Simulation summary

r2SCAN run on V2RuPt (Pmmm), 4 + 4 superlattice finished: mean separation ⟨d⟩ between ruthenium and its 12 closest neighbors = 2.679 Å
r2SCAN+rVV10 run on MgCdZn2Se4 (I-42m), at 300 K finished: size of cubic forces relative to harmonic forces in per cent for classical thermal motion = 22, percentage of the inverse lifetime of heat-carrying phonons due to four-phonon collisions = 17, 100 × κ_C/(κ_P + κ_C) = 2
PBEsol run on tetragonal UAsS (No. 129), Hᵢ⁰ defect, simulation box of 24 atoms finished: N(E) within ~0.4 eV of E_F = 1.541 states/eV per atom, spin polarization around the Fermi energy = 66.96 %, net spin magnetization integrated over the cell = 17.59 μB, largest on-site spin moment = 1.789 μB
HSE06@PBE run on HfSn₂S₆, freestanding sheet, under an in-plane biaxial strain of +4.8% finished: calculated minimum direct energy gap = 2.084 eV